| crystal | space group | method | remark | result |
|---|---|---|---|---|
| Tl2SnF6 | P-3m1 | DFT-r2SCAN | - | cell volume V 151.7 Å³; number of atoms in the cell 9 |
| NaPbCl3 | Cmcm | r2SCAN+rVV10 | - | cell volume (Z = 4) 532.2 Å³ |
| FeRh4AuGa2 | P4/mmm | HSE12s | doubtful: it relaxed to a cell whose proportions differ from the given one's by over 8% | unit-cell volume (Z = 1) 112.4 Å³ |
| Mn3FeGe3 | C2/m | DFT-r2SCAN | - | cell volume V 425.9 Å³; number of atoms in the cell 28; volume per atom 15.21 Å³ |
| Y3Au4Al7 | C2/m | DFT-r2SCAN | - | unit cell volume 532.6 Å³; number of atoms in the cell 28 |
| Cs4MgAs2 | R-3m | DFT-PBEsol | - | volume of the unit cell (hexagonal axes, Z = 3) 983.4 Å³ |
| Ni3Bi | I4/mmm | PET-OMat-S (machine-learned potential) | - | unit cell volume 111.7 Å³; number of atoms in the cell 8 |
| titanium arsenide (TiAs) | P-6m2 | TPSS | - | volume of the conventional unit cell 35.01 Å³; number of atoms in the cell 2 |
| CoPt3 | Pm-3m | DFT-r2SCAN | - | unit-cell volume (Z = 1) 57.96 Å³ |
| ZrSnS3 | Pnma | r2SCAN+rVV10 | - | volume of the conventional unit cell (20 atoms) 479.6 Å³ |
| MgCdSe2 | I-42d | r2SCAN+rVV10 | - | cell volume V 434.6 Å³; number of formula units Z 4 |
| SmHfF7 | P21 | r2SCAN+rVV10 | - | cell volume (18 atoms) 281.5 Å³ |
| Zr2SnSe6 | P-31m | BEEF-vdW | - | conventional cell volume (9 atoms) 260.5 Å³ |
| AmB4O8 | C2/c | DFT-r2SCAN | - | cell volume (Z = 4) 444.6 Å³; volume per atom 8.550 Å³ |
| HfAgIn | P63/mmc | DFT-r2SCAN | - | unit cell volume 120.2 Å³; number of atoms in the cell 6 |
| La4Rh12B3As | Im-3m | DFT-r2SCAN | - | unit cell volume 656.4 Å³; number of atoms in the cell 40 |